Calculated properties

SnGe4Si7 in Cm (-2% biaxial strain in the (010) plane) was studied in PBEsol, where its E_strained − E_unstrained equals 10.07 meV atom⁻¹ and its average of the two in-plane principal stresses (tension taken as positive) equals -3.675 GPa.
SrCuGe3 in I4mm was studied in PET-OMat-S (machine-learned potential), where its lowest ω_opt(Γ) (< 0 if imaginary) equals 89.64 1/cm.
Ba2Zn2Sb2O in P63/mmc was studied in r2SCAN+rVV10 and r2SCAN, where its average longitudinal optical (LO) phonon energy equals 27 meV.
Within r2SCAN+rVV10, ReBr4 in C2/m is found to have a n(Re 5d) per atom summed over filled states of 5.4, a DOS-weighted average of E − E_VBM over occupied Re 5d states of -3.25 eV, a n(Br 4p) per atom summed over filled states of 5.2 and a DOS-weighted average of E − E_VBM over occupied Br 4p states of -3.03 eV.
Cmcm YGe(010) on R3m CsGeI3(11-20) was studied in r2SCAN+rVV10 with HSE06 band edges (remark: this method failed a lab check: a barrier's change between two metals on one substrate), where its φBn equals 0.72 eV and its φBp equals 0.35 eV.
Within r2SCAN+rVV10, Tl2SnS3 in C2/m is found to have a bulk modulus divided by modulus of rigidity of 2.65, a longitudinal wave velocity of 2.57 km s⁻¹, a transverse sound velocity of 1.29 km s⁻¹, an average sound velocity of 1.45 km s⁻¹, a Debye temperature TD of 143 K and a minimum lattice contribution to the thermal conductivity of 0.32 W m⁻¹ K⁻¹.
HgCd2SeS2 in Cmc21 (at 300 K) was studied in r2SCAN+rVV10, where its a-axis lattice thermal conductivity of a single 100 nm grain equals 0.65 W m⁻¹ K⁻¹, its lattice thermal conductivity κL of an individual 100 nm crystallite along the b axis equals 0.74 W m⁻¹ K⁻¹ and its lattice thermal conductivity along the c axis within a single 100 nm grain equals 0.88 W m⁻¹ K⁻¹.
Within DD-RSH-CAM, N at the O position (N_{O}) in BiMgVO5 in P21/c (Wyck. 4e, frac. coords [0.3, 0.57, 0.83]) (remark: further charges may be stable) is found to have an ε(2+/0) − Ev of 1.94 eV, an Ec − ε(2+/0) of 3.70 eV, an acceptor ionization energy (0/-) of 2.58 eV and an Ec − ε(0/-) of 3.06 eV.